First-principles data

DFT-r2SCAN predicts that rhombohedral In₂ScBiO₆ [R3] has an elastic stiffness C15 of 7.4 GPa.

DFT-r2SCAN gives hexagonal Ag₃CuTi₂ [P6̄m2] a minimum optical phonon frequency ω_min at the Γ point (imaginary modes negative) of 36.12 1/cm.

r2SCAN+U predicts that the (100) surface of LaMoO4 [Cmcm] (ending in LaMoO4 over LaMoO4, from the bulk band edges) has a surface EA of 3.36 eV.

DFT-PBEsol predicts that monoclinic GaAlLi₂I₈ [C2] (+0.75% uniaxial strain along [001]) has a minimum optical phonon frequency ω_min at the Γ point (imaginary modes negative) of 21.45 1/cm, a mean electronic dielectric constant ε∞ of 3.782 and a long-wavelength refractive index n∞ averaged over polarisation directions of 1.945.

r2SCAN+U predicts that Mn2OF3 [Imma] has a bandgap pressure coefficient αP of -14.3 meV/GPa, a calculated hydrostatic deformation potential of the gap (dE_g/dlnV) of 1.79 eV, a calculated dE_g^dir/d ln V of 2.00 eV, a logarithmic derivative of the magnetic moment with respect to volume of 0.07 and a hydrostatic bulk modulus of 125 GPa.

DFT-r2SCAN gives cubic RuZrLiSb [F4̄3m] a formation energy of -0.70 eV atom⁻¹.

DFT-r2SCAN gives Sr2PtAl7 [P-4m2] a calculated band gap of 0.00 eV.

r2SCAN+rVV10 predicts that monoclinic TlK₂Rb₃Br₆ [C2/m] has an electron band mass of 0.73 m_0.